r²SCAN with HSE06 band edges predicts that Ta on Bi's site in BiTaO4 in Pnna (in the growth that favours it most) has a defect formation energy at mid-gap of 1.18 eV.